First-principles data

Ti3PN2 (P63/mmc) was studied in r²SCAN, where its titanium 3d density of states at the Fermi energy per eV per titanium atom equals 1.02, its phosphorus 3p density of states at the Fermi energy per eV per phosphorus atom equals 0.18 and its nitrogen 2p density of states at the Fermi energy per eV per nitrogen atom equals 0.21.
Within r²SCAN, ErMoO4Cl (C2/m) is found to have a phonon free energy Fph(50 K) of 62 meV/atom, a phonon free energy Fph(100 K) of 59 meV/atom, a phonon free energy Fph(200 K) of 46 meV/atom, a phonon free energy Fph(298 K) of 24 meV/atom, a phonon free energy Fph(600 K) of -80 meV/atom and a phonon free energy Fph(1000 K) of -272 meV/atom.
the ordered Hg0.5Zn0.5Se (110) surface (I-42d) (4.2 Å slab) was studied in GGA-PBEsol, where its surface electron affinity (EA) equals 3.94 eV.
Within GGA-PBEsol, Sn4Ge5Si5 (R3m) (+2% biaxial strain in the (0001) plane) is found to have an average volume per atom of 25.7 Å^3/atom.
C4H10CaN2O5 (P-1) was studied in r²SCAN+rVV10, where its incompressibility equals 27 GPa.
Within r²SCAN, HgInF (P4/nmm) is found to have a CIE L* of 73, a CIELAB a* of 1, a b* (CIELAB color) of -9 and a colour coordinate C* (CIELAB) of 9.
A Sc–Y defect pair (Sc(Hf)–Y(Zr)) in ordered Hf0.5Zr0.5O2 (Pc) (alloy with ordered site occupancy) was studied in PBE0 (remark: the host may rearrange around Sc_Hf–Y_Zr(+2); the host may rearrange around Sc_Hf(+1); the host may rearrange around Y_Zr(+1)), where its E_bind (Sc(Hf)^{+1} + Y(Zr)^{+1} -> (Sc(Hf)-Y(Zr))^{+2}, > 0 is attractive) equals 0.91 eV.
Within r²SCAN, the (010) surface of KCuUS3 (Cmcm) (ending in K over 2 S) is found to have a mean tensile surface stress (τ11 + τ22)/2 of -0.2 N/m.
YCo(CN)6 (P63/mmc) was studied in r²SCAN, where its nearest-neighbour C–N distance equals 1.16 Å, its nearest-neighbour Co–C distance equals 1.87 Å and its nearest-neighbour Y–N distance equals 2.35 Å.
Te in place of As at the interface of Al(001) on GaAs(001), ending in As (1.56×10¹⁴ per cm²) was studied in HSE (remark: the reference site may not be converged; an idealized interface; the same calculation in r2SCAN failed its lab check on Si and Ge), where its impurity segregation energy (interface minus bulk GaAs) equals -1.06 eV.
Within r²SCAN, Y4GeO8 (Pnma) is found to have a Fröhlich coupling constant α for electrons of 2.13, a polaronic binding energy of a conduction electron of 138 meV, a polaron mass for electrons of 0.81 m₀, a Fröhlich α (holes) of 5.81 and an average LO phonon energy of 63 meV.
Within HSEsol, Hf2SnPtS8 (P3m1) is found to have a calculated Eg^dir of 2.197 eV.